Computed values

Compound; Symmetry; Case; Method; Remark; Result
NiPtCuGa; Pmmm; -; PBEsol + spin-orbit coupling; -; "ħω_p 3.7 eV; root-mean-square Fermi velocity 0.48 ×10⁶ m/s; total density of states at E_F (spin up + spin down) 0.28 per eV per atom; λ 0.15; electron–phonon transport coupling constant λ_tr 0.16; energy below which phonons contribute 50% of the transport coupling constant λ_tr 14 meV"
Sr8Bi5Br; #82; neutral vacant Sr site, Sr-rich; r²SCAN+rVV10; -; formation energy 3.0 eV
YRuPO; #129; +0.5% biaxial strain in the (001) plane; r²SCAN+SOC; -; D(E) averaged from about 0.2 eV below to about 0.2 eV above E_F 0.276 states/eV per atom
KSrCrF6; #163; -; r²SCAN+U; -; net magnetization 0.3 μB/atom
C12H12BiCl3N2; #2; -; r²SCAN+rVV10; -; bulk modulus B_0 17 GPa
double perovskite Ca2CoTeO6; -; -; Boltzmann equation in r²SCAN+U; without scattering by spins; "κ_lat anisotropy ratio (max/min) at 300 K from BTE calculations using r2SCAN with a Hubbard U correction 1.17; minimum over directions of the lattice thermal conductivity κ_l at 300 K from Boltzmann transport using r2SCAN with a Hubbard U correction 4.81 W/m-K; average κ_lat (r2SCAN+U, 300 K) 5.10 W/m-K"
TiZnIn2; P4/mmm; -; WC; -; "D(E) averaged from about 0.2 eV below to about 0.2 eV above E_F 0.336 states/eV per atom; Fermi-surface average of v_F 5.825 10⁵ m/s; G_Hill 59.00 GPa; E_VRH 147.4 GPa; C11 173.6 GPa; C12 60.47 GPa"
Ti4ZnSi7; #119; -; r2SCAN; -; "imaginary part of the interband dielectric function at 3 eV 21; imaginary part of the interband dielectric function at 5 eV 16"